1. Ga2 Mg1 S4 (No. 15): BLYP unit cell volume 1931 Å³, number of atoms in the cell 84
2. Ca2 Cl6 Hg1 (No. 12): r2SCAN+rVV10 unit cell volume (18 atoms) 482.8 Å³, volume per atom 26.82 Å³
3. ST12 Si: LDA unit cell volume 210.2 Å³, number of atoms in the cell 12, volume per atom 17.52 Å³
4. Cd6GaBi (R-3m): PET-OMat-S (machine-learned potential) unit cell volume (hexagonal axes) 602.0 Å³, number of formula units Z 3
5. Rh1 Ru2 (No. 15): PBE unit cell volume (12 atoms) 166.0 Å³
6. trirutile LiMgFeF₆ (No. 102): r2SCAN+U unit cell volume (Z = 2) 194.4 Å³
7. Mn1 Mo2 O7 (No. 187): r2SCAN unit cell volume 214.8 Å³, number of formula units Z 1
8. Ir1 S4 Sn1 (No. 10): HSE06+D3(BJ) unit cell volume (Z = 1) 108.1 Å³, volume per atom 18.02 Å³
9. C1 Ge1 Si4 (No. 8): mBEEF unit cell volume 198.7 Å³, number of formula units Z 2
10. Al2 As5 In3 (No. 160): GFN1-xTB (tight binding) unit cell volume (hexagonal axes) 747.2 Å³, number of formula units Z 3
11. CaNiAl2 (Cmcm): PBE unit cell volume (16 atoms) 301.1 Å³, volume per atom 18.82 Å³
12. Ga2 O4 Ta1 (No. 74): CHGNet 0.3.0 (machine-learned potential) (remark: doubtful: it relaxed to a cell whose proportions differ from the given one's by over 8%) unit cell volume (28 atoms) 455.3 Å³
13. PbFCl-type CaBrF: r2SCAN unit cell volume 124.3 Å³, number of formula units Z 2, volume per atom 20.72 Å³
14. Au4 La2 Pd3 (No. 69): PBEsol unit cell volume 694.6 Å³, number of atoms in the cell 36
15. Pb2Nb2O3(SeO3)4 (C2/c): AM05 unit cell volume (92 atoms) 1473 Å³
16. Ba1 Cu4 P2 (No. 65): r2SCAN unit cell volume 242.1 Å³, number of atoms in the cell 14
17. Cs1 Sc1 Te2 (No. 194): HSE06 unit cell volume (Z = 2) 288.0 Å³
18. Bi2 Mn1 O9 Sr3 (No. 164): PBEsol unit cell volume 209.6 Å³, number of formula units Z 1
19. Fr1 Li2 P1 (No. 59): r2SCAN+rVV10 unit cell volume 203.0 Å³, number of atoms in the cell 8
20. Mo1 S1 Se1 (No. 8): GFN1-xTB (tight binding) (remark: doubtful: it relaxed to a cell whose proportions differ from the given one's by over 8%) unit cell volume (Z = 8) 457.1 Å³, volume per atom 19.04 Å³
21. Al1 Ga4 In2 P7 (No. 160): PET-OMAD-S (machine-learned potential) unit cell volume (hexagonal axes, 42 atoms) 908.8 Å³
22. beta-SnS (No. 63): r2SCAN+rVV10 unit cell volume (8 atoms) 190.9 Å³
23. Zn2SnSiN4 (Pmn21): r2SCAN+rVV10 unit cell volume 186.6 Å³, number of atoms in the cell 16
24. Ba3Pd2O5 (Immm): r2SCAN unit cell volume 337.4 Å³, number of formula units Z 2
25. Hg2Zn2Se3Te (Cm): Stillinger-Weber (force field) unit cell volume 428.2 Å³, number of formula units Z 2
26. Hf1 S8 Sn1 W2 (No. 12): PET-OMAD-S (machine-learned potential) unit cell volume (24 atoms) 497.8 Å³
27. Hf4CN2 (P1): PET-OMAD-S (machine-learned potential) unit cell volume (Z = 2) 186.3 Å³
28. La2 O4 (No. 12): r2SCAN unit cell volume 186.1 Å³, number of formula units Z 2, volume per atom 15.51 Å³
29. CrIrO4 (P2/c): r2SCAN+U unit cell volume 121.2 Å³, number of atoms in the cell 12
30. rhombohedral Sb₂Te₃: HSE06+D3(BJ) unit cell volume (hexagonal axes) 454.2 Å³, number of formula units Z 3
31. MgAs2 (Pna21): r2SCAN+rVV10 unit cell volume 319.4 Å³, number of atoms in the cell 12
32. BaCu2O4 (Cmmm): r2SCAN+rVV10 unit cell volume (Z = 2) 214.8 Å³, volume per atom 15.34 Å³